DFT results

Compound, Space group, Functional, Result
In5Ru2Mg3, No. 123, r2SCAN, mean atomic volume 21.6 Å3/atom
CaScB4, P6/mmm, HSE06, mean atomic volume 11.0 Å3/atom
Rb3NpPu2Te6, C2/m, HSE06, calculated band gap 2.00 eV
InBiS2, No. 15, HSE06 with spin–orbit coupling, σ/τ in the direction of maximum conductivity at zero doping and T = 300 K 390 ×10¹⁸ per Ω m s; σ/τ in the direction of maximum conductivity at zero doping and T = 600 K 390 ×10¹⁸ per Ω m s; σ/τ in the direction of maximum conductivity at zero doping and T = 900 K 390 ×10¹⁸ per Ω m s; undoped σ/τ along the second-best conducting axis at 300 K 370 ×10¹⁸ per Ω m s; undoped σ/τ along the second-best conducting axis at 600 K 370 ×10¹⁸ per Ω m s; undoped σ/τ along the second-best conducting axis at 900 K 370 ×10¹⁸ per Ω m s
GaPt2Ca2, No. 15, r2SCAN, mass per unit volume 8.50 g/cc; energy above the convex hull of competing phases -59 meV atom⁻¹; cohesive energy 4.73 eV atom⁻¹; DOS at the Fermi level 0.30 per eV per atom
Pt2YB, No. 180, r2SCAN, magnetization M 0.00 Bohr magnetons per atom
GaCuSiSe4, No. 82, r2SCAN shifted to the HSE06 gap, calculated absorption edge offset above Eg 0.03 eV; direct-transition absorption onset at α = 10 × 10⁴ cm⁻¹ 3.13 eV; direct absorption coefficient at 589 nm 0.00 per μm; ideal PCE at 0.5 μm absorber thickness (direct transitions only) 9.0 %
Sc2CrRu3, P63/mmc, r2SCAN, mean Sc Bader volume 10.8 Å³; mean Cr Bader volume 13.0 Å³; mean Ru Bader volume 20.5 Å³
NpPu3S4, Pm-3m, r2SCAN, magnetic polarization J 1.35 T; spin polarisation at the Fermi level 59 %
Zr2Mo3Ir, R-3m, HISS, calculated band gap 0.00 eV
P63/mmc Zn(0001) on R-3m KNdS2(10-14), -, r2SCAN+rVV10, minimum distance across the interface d_min 2.40 Å; interface dipole 1.16 eV
SnAg2SrS4, No. 23, r2SCAN, electron Fröhlich parameter αe 1.30; polaron binding energy E_pol (electron) 29 meV; effective mass of the electron polaron 0.38 mₑ; valence-band Fröhlich constant 1.58; polaron binding energy for holes 36 meV; hole-polaron mass m_pol 0.60 mₑ